When triclinic GeSb2Se7 (P-1) is calculated with r²SCAN+rVV10, the unit cell volume is 1195 Å³ and the number of atoms in the cell is 40.

When hexagonal Hf4AlGeC2 (P-6m2) is calculated with AM05, the volume of the conventional unit cell (Z = 1) is 126.6 Å³ and the volume per atom is 15.82 Å³.

We ran rev-vdW-DF2 on monoclinic Hf3SSe3Te2 (Cm) and found that its cell volume (18 atoms) is 474.0 Å³.

We ran LDA on 1T-TaS2 (P-3m1) and found that its volume of the unit cell is 53.55 Å³, its number of formula units Z is 1 and its volume per atom is 17.85 Å³.